compound & symmetry & case & theory & remark & result \\
\hline
Ba$_{3}$Bi$_{4}$O$_{12}$ & Im$\bar{3}$m & - & r²SCAN & - & enthalpy of formation -1.7 eV per atom \\
CaAsO$_{3}$ & P$\bar{1}$ & - & r²SCAN & - & electron effective mass at 7° from [1$\bar{1}$0] 1.4 mₑ; effective mass of electrons at an angle of 13° to the crystallographic c axis 2.6 mₑ; electron effective mass at 18° from [110] 5.2 mₑ \\
RbKUF6 & P-31c & - & HSE06 & - & max. abs. magnetic moment per U atom (within atomic spheres) 1.66 μ_B \\
FeAl & P4/mmm & - & r²SCAN & - & iron electric field gradient (V$_{zz}$) -1.63 ×10²¹ V/m²; iron electric field gradient (EFG) asymmetry parameter 0.00; aluminum electric field gradient (V$_{zz}$) 0.22 ×10²¹ V/m²; aluminum electric field gradient (EFG) asymmetry parameter 0.00; magnitude of the Al quadrupole coupling constant 0.793 MHz; maximum aluminum nuclear quadrupole resonance (NQR) frequency 0.238 MHz \\
Sm$_{2}$Co(SO$_{4}$)$_{2}$(TeO$_{3}$)$_{2}$ & P$\bar{1}$ & - & r2SCAN+U & - & magnitude of the Co spin magnetic moment with spin-orbit coupling, excluding 4f moments 2.63 μ_B; net spin magnetic moment with spin-orbit coupling, excluding 4f moments 3.00 μB per formula unit \\
MgZr$_{4}$S$_{8}$ & C2/m & - & r²SCAN & - & intensity reflection coefficient at 450 nm 36 %; intensity reflection coefficient at 550 nm 28 %; intensity reflection coefficient at 633 nm 20 %; intensity reflection coefficient at 650 nm 19 % \\
Zr2Pt2InSb & I-42d & holes & HSE06 + spin-orbit coupling & - & Seebeck coefficient at 600 K and a carrier concentration of 1e+18 cm⁻³ 638 μV K⁻¹; Seebeck coefficient at 600 K and a carrier concentration of 1e+19 cm⁻³ 440 μV K⁻¹; Seebeck coefficient at 600 K and a carrier concentration of 1e+20 cm⁻³ 246 μV K⁻¹; Seebeck coefficient at 600 K and a carrier concentration of 1e+21 cm⁻³ 87 μV K⁻¹ \\
NbNi6Al & P-6m2 & - & r²SCAN & metallic, and in good metals electrons carry most of the heat & bulk-to-shear modulus ratio 2.43; longitudinal sound velocity 6.29 km/s; transverse wave speed c$_{T}$ 3.24 km/s; mean acoustic wave velocity 3.63 km/s; Θ$_{D}$ 479 K; minimum lattice contribution to the thermal conductivity 1.4 W/(m·K) \\
Cu$_{2}$SbTe & Amm2 & - & OFR2 & - & volume 21 A^3/atom \\
monoclinic Cl$_3$KO$_2$Zn & P2$_1$/c & - & r2SCAN+rVV10 & - & magnitude of the Zn quadrupole coupling constant 19.1 MHz; maximum zinc nuclear quadrupole resonance (NQR) frequency 5.25 MHz \\
Ti5S2 & C2/c & - & r²SCAN & - & abs. cross section per particle volume (small sphere in water, 400–700 nm) 15 μm²/μm³; abs. cross section per particle volume (small sphere in water, 700–1350 nm) 4.5 μm²/μm³ \\
CrPSeS$_{3}$ & C2/m & - & r2SCAN+rVV10 & - & bulk-to-shear modulus ratio 1.54; longitudinal sound velocity 4.13 km/s; transverse wave speed c$_{T}$ 2.44 km/s; mean acoustic wave velocity 2.70 km/s; Θ$_{D}$ 290 K; minimum lattice contribution to the thermal conductivity 0.65 W/(m·K) \\
Ir3Co4Rh & P4mm & - & PBEsol+DMFT & - & largest paramagnetic-state d-shell local moment at long times 1.272 μ_B; largest instantaneous d-shell magnetic moment 1.755 μ_B; quasiparticle mass enhancement factor m*/m$_{b}$ 2.455 \\
Ca3Ag2Al4 & C2/m & - & r²SCAN & - & imaginary dielectric function ε$_{2}$ (interband only) at 0.5 eV 47; imaginary dielectric function ε$_{2}$ (interband only) at 0.75 eV 30; imaginary dielectric function ε$_{2}$ (interband only) at 1 eV 23; imaginary dielectric function ε$_{2}$ (interband only) at 1.25 eV 28; imaginary dielectric function ε$_{2}$ (interband only) at 1.5 eV 40; imaginary dielectric function ε$_{2}$ (interband only) at 2 eV 19 \\
hexagonal diamond silicon & P6$_{3}$/mmc & substitutional As dopant, growth conditions most conducive to defect formation & r2SCAN with HSE06 band edges & - & defect formation energy at mid-gap 0.52 eV \\
Sn8GePb7 & P-4 & -2.4% biaxial strain in the (110) plane, other dimensions held & PBEsol & - & computed energy band gap 0.0 eV \\
Sr$_{3}$Rh & Cmcm & - & r2SCAN+rVV10 & - & bulk modulus B 21 GPa \\
YCu$_{4}$Al$_{2}$ & I4/mmm & Ni replacing Cu, substituted fraction x = 1/16 & mBEEF & - & mean density of states in a window of roughly ±0.4 eV centred on E$_{F}$ 0.372 states/eV per atom \\
Ca$_{3}$Pd$_{6}$Sb$_{5}$ & Pmmn & - & r²SCAN & - & total magnetic moment per atom 0.0 Bohr magnetons per atom \\
NaBiO$_{2}$ & C2/c & - & r²SCAN & - & electron DOS mass m$_{de}$ 0.45 mₑ; N$_{C}$ (300 K) 7.5e+18 cm⁻³; gap to the next-higher conduction band 1.54 eV; hole eff. mass 0.84 mₑ; hole density-of-states effective mass 1.1 mₑ; N$_{V}$ (300 K) 2.8e+19 cm⁻³ \\
MnRh$_{2}$Al$_{3}$ & P4/mmm & (110)-plane biaxial strain: +3%, cell clamped out of plane & LDA & - & mean density of states in a window of roughly ±0.2 eV centred on E$_{F}$ 0.352 states/eV per atom; electron spin polarization in an energy window around E$_{F}$ -9.51 %; highest spin moment of any atom 2.390 μ_B \\
ordered Mg$_{0.8}$Hg$_{0.2}$O & C2/m & - & HSE06 & - & computed energy band gap 2.8 eV \\
LaSc3O6 & R3 & - & PBEsol & - & volume 12 A^3/atom \\
Ca$_{2}$NdN$_{2}$Cl & P$\bar{3}$m1 & (0001)-oriented surface & r2SCAN+rVV10 & about 1.7 eV less on a face of like energy; 4f levels left out & surface semilocal IP 5.10 eV; surface electron affinity (semilocal DFT) 3.63 eV \\